First-principles data

| formula | symmetry | functional | result |
|---|---|---|---|
| 1T-CrTe2 | P-3m1 | r²SCAN+rVV10 | volume of the conventional unit cell 77.97 Å³; number of formula units Z 1 |
| spinel Li<sub>2</sub>MnCl<sub>4</sub> | - | r²SCAN+U | volume of the unit cell 1160 Å³; number of formula units Z 8 |
| TaNbC2 | R-3m | DFT (LDA) | unit cell volume (hexagonal axes, 12 atoms) 128.8 Å³ |
| fct CoPt | - | PET-OMat-S (machine-learned potential) | unit cell volume (2 atoms) 26.89 Å³ |